Calculated properties

With r²SCAN+U, we obtain for CrMnO4 [Cmcm] a rms displacement at 298 K (Mn, a) of 0.090 Å, a rms displacement at 298 K (Mn, b) of 0.091 Å, a rms displacement at 298 K (Mn, c) of 0.080 Å, a rms displacement at 298 K (Cr, a) of 0.069 Å, a rms displacement at 298 K (Cr, b) of 0.078 Å and a rms displacement at 298 K (Cr, c) of 0.083 Å.